DFT results

| Compound | Functional | Cell volume V [Å³] | Number of atoms in the cell |
|---|---|---|---|
| cubic Ti₂C | DFT (PBE) | 643.6 | 48 |